DFT results

Within HSE06, LiTaOsSi (F-43m, #216) is found to have a volume of the unit cell of 218.9 Å³, a number of formula units Z of 4 and a volume per atom of 13.68 Å³. Within PBEsol, In2AlAsSb2 (I-4m2) is found to have a unit cell volume (Z = 2) of 367.7 Å³. Within r2SCAN+rVV10, SnAs4S7 (P21/m) is found to have a cell volume (24 atoms) of 538.8 Å³. YFe3Si2 (P6/mmm, #191) was studied in r2SCAN, where its unit cell volume (Z = 1) equals 86.10 Å³ and its volume per atom equals 14.35 Å³. TaPBr (P-3m1, #164) was studied in LDA, where its cell volume V (Z = 4) equals 223.2 Å³. realgar (As4S4) (P21/c, #14) was studied in r2SCAN+rVV10, where its volume of the unit cell (Z = 4) equals 799.7 Å³. Within r2SCAN+D3(BJ), InAlN2 (P3m1) is found to have a cell volume V (4 atoms) of 51.21 Å³ and a volume per atom of 12.80 Å³. Within LDA, NbSiCSn (P3m1, #156) is found to have a conventional cell volume (12 atoms) of 194.2 Å³. Within r2SCAN, SrLaO2Br (Cmcm, #63) is found to have a cell volume (Z = 4) of 457.4 Å³. Within PBEsol, Pd3Zn (Pm-3m) is found to have a unit-cell volume (4 atoms) of 56.84 Å³. antifluorite Li2O was studied in MS-PBEl, where its unit cell volume (12 atoms) equals 97.59 Å³. Within LDA, Co2PtPd (P4/mmm, #123) is found to have a unit cell volume (Z = 2) of 99.83 Å³.